According to r2SCAN, MoNb5Sb2 (P42/nnm, No. 134) has a volume of the conventional unit cell (Z = 2) of 288.5 Å³.

According to r2SCAN, NiYSb (P63/mmc, No. 194) has a unit cell volume (6 atoms) of 126.4 Å³.

At the PBEsol level, CuIr3 (P4/mmm, No. 123) shows a unit cell volume of 53.82 Å³ and a number of atoms in the cell of 4.

According to MACE-MPA-0 (machine-learned potential), AgGaOS (R3m) has a cell volume (hexagonal axes) of 177.0 Å³, a number of formula units Z of 3 and a volume per atom of 14.75 Å³.

According to PBE0, HfLa2Si2O8F2 (P-1, No. 2) has a unit cell volume of 232.7 Å³, a number of formula units Z of 1 and a volume per atom of 15.51 Å³.

At the r2SCAN level, RhAg4F7 (F-43m, No. 216) shows a volume of the conventional unit cell (48 atoms) of 883.2 Å³.

According to rev-vdW-DF2, Ti2Te (P63/mmc, No. 194) has a cell volume of 122.5 Å³ and a number of formula units Z of 2.

At the r2SCAN level, ULaS2 (R-3m, No. 166) shows a cell volume (hexagonal axes) of 287.2 Å³, a number of formula units Z of 3 and a volume per atom of 23.93 Å³.